{"compound": "defect chalcopyrite Al2CdTe4", "space_group": "I-4", "system": "Mg_Al, 2c lattice site at (0, 0.5, 0.25) in reduced coordinates", "method": "r2SCAN+rVV10 with HSE06 band edges", "remark": "further charges may be stable", "acceptor level (-/0) above Ev [eV]": 0.43, "acceptor level (-/0) below Ec [eV]": 2.14}
{"compound": "Br6NiSr2", "space_group": "P21/c", "method": "r2SCAN+U+rVV10", "total magnetic moment per atom [Bohr magnetons per atom]": 0.00}
{"compound": "Ag2Ba3Ga2", "space_group": "C2/m", "method": "DFT (r2SCAN)", "mean Bader basin volume V_Bader of Ba [Å³]": 32.2, "mean Bader basin volume V_Bader of Ag [Å³]": 38.9, "mean Bader basin volume V_Bader of Ga [Å³]": 29.5}
{"compound": "V5Se4", "space_group": "C2/m", "method": "DFT (r2SCAN)", "minimum V–Se interatomic distance [Å]": 2.57, "minimum V–V interatomic distance [Å]": 2.57}
{"compound": "Cs2H6InNa", "space_group": "Fm-3m", "system": "at 1.5 gigapascals", "method": "PBEsol+D3(BJ)-ATM", "remark": "without LO-TO splitting", "ω_max(Γ) [cm-1]": 1419}
{"compound": "CrIr5Mo2", "space_group": "Amm2", "method": "DFT (r2SCAN)", "DOS at EF with SOC [per eV per atom]": 0.63}
{"compound": "sodalite-type Al6Ca4O13", "method": "DD-r2SCANH", "theoretical electronic band gap [eV]": 7.65}
{"compound": "Na5O5Ta", "space_group": "C2/c", "method": "DFT (r2SCAN)", "dE_g/dP [meV/GPa]": 30.3, "theoretical change in band gap per unit volumetric strain [eV]": -1.85, "theoretical volume deformation potential of the minimum direct band gap [eV]": -1.85, "K [GPa]": 61.0}
{"compound": "O8Sn3Ti", "space_group": "Immm", "method": "DFT (r2SCAN)", "splitting of the top two valence bands [eV]": 0.53}
{"compound": "CsCeSnSe3", "space_group": "P21/m", "method": "r2SCAN+rVV10", "electron density-of-states effective mass [m_e]": 0.61, "300 K effective density of conduction-band states NC [per cm³]": 1.2e+19, "CB1–CB2 separation within the CBM spin channel [eV]": 0.53, "energy offset to the CBM of the other spin channel [eV]": 0.03, "mh* (DOS) [m_e]": 17, "effective valence band density of states (300 K) [per cm³]": 1.8e+21}
{"compound": "LaAu3In4", "space_group": "P4/mmm", "method": "PBEsol + spin-orbit coupling", "SC gap [meV]": 0.071, "London penetration length [nm]": 48, "SC coherence length (ξ) [nm]": 1400, "renormalized Sommerfeld coefficient γ0(1 + λep) [mJ/(K² mol of formula units)]": 12, "total density of states at EF (spin up + spin down) [per eV per atom]": 0.43, "unscreened plasma energy ħω_pl [eV]": 5.0}
{"compound": "LaS8Ti4", "space_group": "R-3m", "method": "DFT (r2SCAN)", "magnetization [T]": 0.009, "spin polarization ratio at the Fermi level [%]": 16}
{"compound": "hexagonal NNi3", "method": "DFT (r2SCAN)", "V/N [Å³/atom]": 9.6}
{"compound": "FeS4V2", "space_group": "C2/m", "method": "DFT (r2SCAN)", "total magnetic moment per atom [Bohr magnetons per atom]": 0.00}
{"compound": "NiFe5O8", "space_group": "C2/m", "method": "r2SCAN+U", "mean Bader basin volume V_Bader of Ni [Å³]": 8.5, "mean Bader basin volume V_Bader of Fe [Å³]": 8.5, "mean Bader basin volume V_Bader of O [Å³]": 12.1}
{"compound": "CuGaGeS4", "space_group": "I-4", "method": "r2SCAN+rVV10", "bulk modulus B0 [GPa]": 54}
{"compound": "FeSi-type GeRu", "system": "+2% strain along [111], no Poisson relaxation", "method": "PET-OMat-S (machine-learned potential)", "ΔE vs. the undeformed cell [meV per atom]": 5.216, "uniaxial stress (tension positive) [GPa]": 5.534}
{"compound": "AmO9Ra3Ta2", "space_group": "P-3m1", "method": "hybrid DFT (HSE06)", "theoretical Eg^dir [eV]": 0.53}
{"compound": "Li3NbO4", "space_group": "Pmn21", "system": "(110) surface, 8.5 Å film", "method": "DFT (LDA)", "remark": "doubtful: it includes the strain energy of another functional's geometry", "specific surface energy [J m-2]": 0.68}
{"compound": "NdSe2(100) (P21/c)/PrN(100) (Fm-3m) junction", "method": "r2SCAN+rVV10 with HSE06 band edges", "remark": "4f levels left out", "barrier height for holes going from NdSe2 to PrN [eV]": -0.23, "barrier height for electrons going from PrN to NdSe2 [eV]": -0.20}
{"compound": "Al3MnRu2Ti3", "space_group": "P-62m", "method": "DFT (r2SCAN)", "unscreened plasma energy of the conduction electrons [eV]": 2.47, "lowest of the three principal unscreened plasma energies [eV]": 2.02, "lowest plasmon energy [eV]": 18.20, "percentage of solar radiation absorbed by an opaque slab [%]": 45, "visible light transmission (VLT) through a 10 nm film [%]": 13, "width of the energy range where the principal components of Re ε differ in sign [eV]": 0.00}
{"compound": "Fe7PdPt4", "space_group": "P-1", "method": "EAM (force field)", "Hill shear modulus [GPa]": 45.42, "Young's modulus (Voigt–Reuss–Hill average) [GPa]": 126.2, "ν_VRH": 0.389, "polycrystalline P-wave velocity [km/s]": 4.200, "transverse elastic wave velocity in the polycrystal [km/s]": 1.788, "elastic-constant Debye temperature TD [K]": 259.7}
{"compound": "SSn", "space_group": "P21/m", "system": "biaxial ε∥ = -1%, (001) plane", "method": "r2SCAN+rVV10", "ΔE vs. the undeformed cell [meV per atom]": 1.379, "average in-plane normal stress (+ tensile, − compressive) [GPa]": -0.882}
{"compound": "Y6AuSe2S3", "space_group": "C2/m", "method": "DFT (r2SCAN)", "resistivity × MFP, worst axis [×10⁻¹⁶ Ω m²]": 44.6}
{"compound": "GeIrMnTi", "space_group": "F-43m", "method": "DFT (r2SCAN)", "Ti RMS displacement per axis at 0 K [Å]": 0.038, "Mn RMS displacement per axis at 0 K [Å]": 0.037, "Ir RMS displacement per axis at 0 K [Å]": 0.027, "Ge RMS displacement per axis at 0 K [Å]": 0.036}
{"compound": "HfO8Si2Sn", "space_group": "C2/m", "method": "DFT-PBEsol", "theoretical direct gap Eg,dir [eV]": 2.813}
{"compound": "SiO2(100) (I-42d)/LaCuOSe(100) (P4/nmm) interface", "method": "r2SCAN+rVV10", "shortest interatomic distance across the interface [Å]": 1.64}
{"compound": "Al2BaO7Sb2", "space_group": "R32", "system": "Al_Sb", "method": "r2SCAN with HSE06 band edges", "remark": "further charges may be stable", "transition level (2-/0) above Ev [eV]": 4.14, "transition level (2-/0) below Ec [eV]": 0.30}
{"compound": "Br4Ge", "space_group": "I-42m", "system": "at 3 gigapascals", "method": "r2SCAN+D3(BJ)", "theoretical direct gap Eg,dir [eV]": 3.079}
{"compound": "monoclinic HfO2", "space_group": "P21/c", "system": "C_O-S_O associate", "method": "hybrid DFT (HSE06)", "remark": "a level of C_O–S_O may be missing; shallow levels aren't counted", "lower limit of the stable charge-state range [e]": -2}
{"compound": "Ca9Co4O24Y3", "space_group": "P1", "method": "r2SCAN+U", "mean Bader basin volume V_Bader of Ca [Å³]": 11.4, "mean Bader basin volume V_Bader of Y [Å³]": 12.3, "mean Bader basin volume V_Bader of Co [Å³]": 6.4, "mean Bader basin volume V_Bader of O [Å³]": 13.9}
{"compound": "LaPt3Si", "space_group": "I4mm", "method": "DFT (r2SCAN)", "shear modulus [GPa]": 56.8, "modulus of elasticity in tension [GPa]": 153, "transverse contraction ratio": 0.34, "crystal density [g/cm^3]": 13.4, "K [GPa]": 162, "universal elastic anisotropy index": 0.05}